DFT results

We ran r²SCAN on CrV2O7 (C2/c) and found that its average volume per atom is 9.9 Å3/atom. When the beryllium magnesium telluride BeMg$_{3}$Te$_{4}$ (I$\bar{4}$2m) is calculated with MACE-MPA-0 (machine-learned potential), the formation energy per atom is -0.75 eV atom⁻¹. We ran r2SCAN+rVV10 on RbV3Sb5 (P6/mmm) and found that its bare Drude plasma energy is 2.48 eV, its energy of the lowest plasmon mode is 14.33 eV, its solar absorptance at zero transmittance is 57 %, its visible light transmission (VLT) through a 10 nm film is 35 % and its average interband ε₂ between 800 and 2500 nm is 17. We ran r2SCAN+U on the rubidium strontium neptunium chloride RbSrNpCl$_{6}$ (P$\bar{3}$1c) and found that its mean Bader effective charge Q$_{B}$ of Rb is 0.89 e, its mean Bader effective charge Q$_{B}$ of Sr is 1.64 e, its mean Bader effective charge Q$_{B}$ of Np is 2.12 e and its mean Bader effective charge Q$_{B}$ of Cl is -0.78 e.